Computed values

When In$_3$BiSe [P2$_1$/m] is calculated with r²SCAN+rVV10, the α$_s$ (opaque sample) is 47 %, the T$_{vis}$ of a 10 nm film is 17 %, the width of the photon-energy range with hyperbolic dispersion is 0.00 eV and the average interband contribution to Im(ε) in the 800–2500 nm range is 19.

When Ba$_2$RhAg [Amm2] is calculated with r²SCAN, the α$_s$ (opaque sample) is 48 %, the T$_{vis}$ of a 10 nm film is 31 %, the width of the photon-energy range with hyperbolic dispersion is 0.00 eV and the average interband contribution to Im(ε) in the 800–2500 nm range is 28.

We ran r²SCAN+rVV10 on Eu$_3$O(OH)$_4$ [P-3m1] and found that its α$_s$ (opaque sample) is 85 %, its T$_{vis}$ of a 10 nm film is 81 %, its width of the photon-energy range with hyperbolic dispersion is 0.00 eV and its average interband contribution to Im(ε) in the 800–2500 nm range is 4.3.

We ran r²SCAN+rVV10 on Ba$_2$Au$_2$BiAs [P-6m2] and found that its α$_s$ (opaque sample) is 57 %, its T$_{vis}$ of a 10 nm film is 27 %, its width of the photon-energy range with hyperbolic dispersion is 0.08 eV and its average interband contribution to Im(ε) in the 800–2500 nm range is 8.6.

When YbCdSn [P-62m] is calculated with r²SCAN, the α$_s$ (opaque sample) is 45 %, the T$_{vis}$ of a 10 nm film is 14 %, the width of the photon-energy range with hyperbolic dispersion is 0.00 eV and the average interband contribution to Im(ε) in the 800–2500 nm range is 24.

When Ta$_2$NiTe$_5$ [Cmcm] is calculated with r²SCAN+rVV10, the α$_s$ (opaque sample) is 58 %, the T$_{vis}$ of a 10 nm film is 35 %, the width of the photon-energy range with hyperbolic dispersion is 0.07 eV and the average interband contribution to Im(ε) in the 800–2500 nm range is 14.

We ran r²SCAN on BiF4 [I41/amd] and found that its α$_s$ (opaque sample) is 74 %, its T$_{vis}$ of a 10 nm film is 94 %, its width of the photon-energy range with hyperbolic dispersion is 0.41 eV and its average interband contribution to Im(ε) in the 800–2500 nm range is 4.4.

We ran r²SCAN on MgIrB [P-6m2] and found that its α$_s$ (opaque sample) is 30 %, its width of the photon-energy range with hyperbolic dispersion is 0.46 eV and its average interband contribution to Im(ε) in the 800–2500 nm range is 24.